Computed values

Q: What does r2SCAN give for Ca1 Ga1 Li1 N2 (P2$_{1}$/c, no. 14)?
A: The Li rms displacement from equilibrium along a, ⟨u_a²⟩^(1/2), at 298 K is 0.093 angstrom, the rms vibrational amplitude of Li in the b direction at 298 K is 0.109 angstrom, the Li c-axis RMS displacement at 298 K is 0.094 angstrom, the Ca rms displacement from equilibrium along a, ⟨u_a²⟩^(1/2), at 298 K is 0.078 angstrom, the rms vibrational amplitude of Ca in the b direction at 298 K is 0.073 angstrom and the Ca c-axis RMS displacement at 298 K is 0.070 angstrom.

Q: What does PET-OMAD-S (machine-learned potential) give for Ba2HgBiSb (P21/m)?
A: The ΔE$_{f}$ is -0.78 eV/atom.

Q: What does HSE06 give for Ag2BeSnS4 (I-4)?
A: The calculated minimum direct band gap is 2.08 eV.

Task: estimate the HSEsol result for triclinic cupric tungstate.
Answer: polycrystalline shear modulus G 61.0 GPa, isotropic Young's modulus 157 GPa, isotropic transverse contraction ratio 0.287, C$_{11}$ 203 GPa, C$_{12}$ 116 GPa and C$_{13}$ 114 GPa

Task: estimate the r2SCAN+rVV10 result for Be1 Se2 Sn1 (P6$_{3}$mc, no. 186).
Answer: ΔE$_{f}$ -0.55 eV/atom

Q: What does r2SCAN+rVV10 shifted to the HSE06 gap give for Ba2 In1 Se4 (P-1, no. 2)?
A: The calculated onset–gap separation (E$_{onset}$ − E$_{gap}$) is 0.34 eV, the optical absorption edge at 10 μm⁻¹ (direct transitions only) is 3.41 eV, the 589 nm absorption coefficient due to k-conserving transitions is 0.91 per μm and the ideal PCE at 0.5 μm absorber thickness (direct transitions only) is 15.1 %.

Task: estimate the r2SCAN+U result for barium cobalt arsenate (R-3, no. 148).
Answer: Ba c-axis RMS displacement at 298 K 0.114 angstrom, rms vibrational amplitude of barium in a direction perpendicular to c at 298 K 0.106 angstrom, Co c-axis RMS displacement at 298 K 0.097 angstrom, rms vibrational amplitude of cobalt in a direction perpendicular to c at 298 K 0.070 angstrom, As c-axis RMS displacement at 298 K 0.081 angstrom and rms vibrational amplitude of arsenic in a direction perpendicular to c at 298 K 0.067 angstrom

Task: estimate the MS-B86bl result for FeCoPd6 (P4/mmm).
Answer: N(E) within ~0.2 eV of E$_{F}$ 0.776 states/eV per atom, spin polarisation near the Fermi level -33.20 % and largest on-site spin moment 3.397 Bohr magnetons

Task: estimate the r2SCAN and r2SCAN+rVV10 result for Cd1 Se1 Te1 Zn1 (Cc, no. 9).
Answer: refractive index for light polarized at θ = 38° from z and φ = 180° from x 2.658, n$_{b}$ 2.684 and refractive index for light polarized at θ = 52° from z and φ = 0° from x 2.693

Task: estimate the HSE06 result for PtCu2Al3 (P4/mmm).
Answer: N(E) within ~0.2 eV of E$_{F}$ 0.188 states/eV per atom

Task: estimate the r2SCAN result for BaIn2Ge (Cmcm).
Answer: perceptual lightness L* 80, a* 0.00, colour coordinate b* 1 and colour coordinate C* (CIELAB) 1

Task: estimate the r2SCAN+rVV10 with HSE06 band edges result for the tetragonal NbP(101)/cubic GaSb(110) interface (remark: this method failed a lab check: a barrier's change between two metals on one substrate).
Answer: n-SBH 0.221 eV and p-SBH 0.394 eV

Q: What does r2SCAN+rVV10 give for the (101) surface of Ba2Sb (I4/mmm)?
A: The surface energy γ is 0.52 J/m².

Task: estimate the r2SCAN result for Au1 Pd4 Ti4 (I4/mmm, no. 139).
Answer: ε″ (interband, 3 eV) 20 and ε″ (interband, 5 eV) 8.5

Task: estimate the r2SCAN result for Zr4CoBi2 (I4/mcm).
Answer: unscreened Drude plasma energy 1.89 eV, lowest principal unscreened plasma frequency 1.44 eV, lowest plasmon energy 16.78 eV, solar absorptance of an opaque sample 48 %, T$_{lum}$ (film thickness 10 nm) 23 % and hyperbolic bandwidth 0.00 eV

Task: estimate the r2SCAN shifted to the HSE06 gap result for Ca1 O21 P6 Ta2 (C2/m, no. 12).
Answer: optical absorption edge at 1 μm⁻¹ (direct transitions only) 5.36 eV, calculated onset–gap separation (E$_{onset}$ − E$_{gap}$) 0.51 eV, optical absorption edge at 10 μm⁻¹ (direct transitions only) 5.68 eV, 589 nm absorption coefficient due to k-conserving transitions 0.00 per μm and ideal PCE at 0.5 μm absorber thickness (direct transitions only) 0.0 %